Computed values

Compound & Symmetry & Method & Result \\
\hline
ReAg8 & I4/mmm & vdW-DF2 & cell volume (Z = 2) 354.4 Å³ \\
Ni6TlAlN2 & P4/mmm & GGA-PBE & cell volume (10 atoms) 113.8 Å³; volume per atom 11.38 Å³ \\
IrAcCa4 & I4/m & r²SCAN & cell volume 470.4 Å³; number of atoms in the cell 12 \\
InSc2N3 & I4/mmm & PET-OMAD-S (machine-learned potential) & cell volume (Z = 2) 139.6 Å³; volume per atom 11.64 Å³ \\
CoPt2TiGe2 & P-6m2 & GGA-PBEsol & cell volume 85.26 Å³; number of formula units Z 1; volume per atom 14.21 Å³ \\
Sn2AgNi2Pd & Cmmm & optB88-vdW & cell volume 227.1 Å³; number of atoms in the cell 12; volume per atom 18.92 Å³ \\
AgPt2Mg4 & R-3m & GGA-PBEsol & cell volume (hexagonal axes) 374.1 Å³; number of atoms in the cell 21; volume per atom 17.82 Å³ \\
Pb3BaSe4 & Pm-3m & GGA-PBEsol & cell volume (8 atoms) 241.6 Å³ \\